DFT results

Ce3ON2 (Immm) was studied in r²SCAN, where its electronic density of states at the Fermi level N(EF) equals 0.45 per eV per atom.
DyRuAsO (P4/nmm, tetragonal) was studied in r²SCAN, where its elastic constant C11 equals 221 GPa, its elastic constant C12 equals 107 GPa, its elastic constant C13 equals 80.8 GPa, its elastic constant C33 equals 130 GPa, its elastic constant C44 equals 39.9 GPa and its elastic constant C66 equals 105 GPa.